DFT results

Y2S3 [C2/c] was studied in r2SCAN+rVV10 shifted to the HSE06 gap, where its n(0) equals 2.37, its electronic dielectric constant equals 5.62, its refractive index at 589 nm equals 2.52, its long-wavelength birefringence equals 0.040, its refractive-index anisotropy at 589 nm equals 0.051 and its direct absorption edge (α = 1 μm⁻¹) equals 2.95 eV. As measured, Y2S3 (P21/m) has a refractive index of 2.61 (at 589 nm, only one index listed).

terbium chromium oxide (TbCrO<sub>4</sub>) [I4<sub>1</sub>/a, tetragonal] was studied in r2SCAN+U shifted to the HSE06 gap, where its n(0) equals 2.20, its electronic dielectric constant equals 4.86, its refractive index at 589 nm equals 2.31, its long-wavelength birefringence equals 0.103, its refractive-index anisotropy at 589 nm equals 0.126 and its direct absorption edge (α = 1 μm⁻¹) equals 2.60 eV.

Within r2SCAN shifted to the HSE06 gap, ZnPt(CN)<sub>4</sub> [P4<sub>2</sub>/mcm, tetragonal] is found to have a n(0) of 1.70, an electronic dielectric constant of 2.88, a refractive index at 589 nm of 1.73, a long-wavelength birefringence of 0.137, a refractive-index anisotropy at 589 nm of 0.146 and a V<sub>d</sub> of 31.

Within r2SCAN+U shifted to the HSE06 gap, SrCa<sub>7</sub>Mn<sub>5</sub>Ti<sub>3</sub>O<sub>24</sub> [Cm, monoclinic] is found to have a n(0) of 2.44, an electronic dielectric constant of 5.96, a refractive index at 589 nm of 2.69, a long-wavelength birefringence of 0.020, a refractive-index anisotropy at 589 nm of 0.038 and a direct absorption edge (α = 1 μm⁻¹) of 2.42 eV.

lithium barium chromium fluoride (LiBaCrF<sub>6</sub>) [P2<sub>1</sub>/c, monoclinic] was studied in r2SCAN+U shifted to the HSE06 gap, where its n(0) equals 1.51, its electronic dielectric constant equals 2.29, its refractive index at 589 nm equals 1.52, its long-wavelength birefringence equals 0.015, its refractive-index anisotropy at 589 nm equals 0.015 and its V<sub>d</sub> equals 81.

La3GdZr4O14 [R-3m] was studied in r2SCAN shifted to the HSE06 gap, where its n(0) equals 2.03, its electronic dielectric constant equals 4.14, its refractive index at 589 nm equals 2.07, its long-wavelength birefringence equals 0.001, its refractive-index anisotropy at 589 nm equals 0.001 and its V<sub>d</sub> equals 40.

MoTeO<sub>6</sub> [R-3, rhombohedral] was studied in r2SCAN shifted to the HSE06 gap, where its n(0) equals 2.45, its electronic dielectric constant equals 6.00, its refractive index at 589 nm equals 2.63, its long-wavelength birefringence equals 0.038, its refractive-index anisotropy at 589 nm equals 0.053 and its V<sub>d</sub> equals 9.7.

CsPtHCl<sub>6</sub> [P1, triclinic] was studied in r2SCAN+rVV10 shifted to the HSE06 gap, where its n(0) equals 1.92, its electronic dielectric constant equals 3.70, its refractive index at 589 nm equals 2.01, its long-wavelength birefringence equals 0.086, its refractive-index anisotropy at 589 nm equals 0.098 and its V<sub>d</sub> equals 12.